formula & symmetry & method & result \\
\hline
TiV2NbO8 & C2/m & vdW-DF-C09 & unit-cell volume 250.8 Å³; number of formula units Z 2 \\
ScIn3Ga2N6 & P3m1 & MACE-MPA-0+D3(BJ) (machine-learned potential) & unit-cell volume (Z = 1) 168.1 Å³; volume per atom 14.01 Å³ \\
Ti3FeS6 & R-3 & MACE-MPA-0 (machine-learned potential) & unit-cell volume (hexagonal axes, Z = 3) 497.2 Å³ \\
C15 CaPd$_{2}$ & Fd-3m, no. 227 & GGA-PBE & unit-cell volume 463.8 Å³; number of formula units Z 8; volume per atom 19.32 Å³ \\
lutetium sesquitelluride & Fddd, no. 70 & HSEsol & unit-cell volume 2576 Å³; number of formula units Z 16 \\
Na2CO3 & P63/mmc & r²SCAN & unit-cell volume 144.5 Å³; number of atoms in the cell 12; volume per atom 12.04 Å³ \\
Zr4C2AsSe & P-6m2 & r²SCAN & unit-cell volume 132.0 Å³; number of atoms in the cell 8 \\
AlSnGe2C3N & Pm & GGA-PBEsol & unit-cell volume (8 atoms) 101.1 Å³ \\